Computed values

KMnRhS3 in R-3m; r2SCAN; cell volume (hexagonal axes, 36 atoms) 729.0 Å³
CoRh2 in P-6m2; r2SCAN; cell volume (6 atoms) 78.00 Å³; volume per atom 13.00 Å³
B2 ScRu in Pm-3m; r2SCAN+rVV10; cell volume (Z = 1) 32.24 Å³; volume per atom 16.12 Å³
BeSiN2 in Pmc2_1; r2SCAN; cell volume 66.40 Å³; number of formula units Z 2; volume per atom 8.300 Å³
WSi in Pm-3m; PBE; cell volume 28.57 Å³; number of atoms in the cell 2
NbMo in Imma; AM05; cell volume (Z = 4) 130.8 Å³; volume per atom 16.35 Å³
LiGaS2 in I-42d; r2SCAN+rVV10; cell volume 315.4 Å³; number of atoms in the cell 16
Tl3BiCu2Te4 in C2/m; r2SCAN+rVV10; cell volume (20 atoms) 591.6 Å³
AgMg2GaO4 in I-42m; r2SCAN; cell volume (16 atoms) 202.0 Å³
Al2GaN3 in I4/mmm; PET-OMAD-S (machine-learned potential); cell volume (Z = 2) 104.1 Å³
GaAl2In3P3Sb3 in Pmm2; r2SCAN; cell volume (Z = 1) 325.2 Å³
CdNi3O4 in Pm-3m; PBEsol; cell volume (8 atoms) 79.25 Å³
Rb6Si10O23 in P-62m; r2SCAN; cell volume (Z = 1) 649.7 Å³; volume per atom 16.66 Å³
layered perovskite Sr2Nb2O7 in Cmc2_1; r2SCAN; cell volume 610.7 Å³; number of atoms in the cell 44
Fe5Pt3Pd2 in P4/mmm; MACE-MPA-0 (machine-learned potential); cell volume 140.7 Å³; number of formula units Z 1; volume per atom 14.07 Å³
MoCr2 in Fd-3m; r2SCAN; cell volume 308.4 Å³; number of formula units Z 8; volume per atom 12.85 Å³